First-principles data

Task: estimate the r2SCAN+D3(BJ) result for Re3S3Se2Te (space group Cm).
Answer: unit cell volume 358.9 Å³, number of formula units Z 2 and volume per atom 19.94 Å³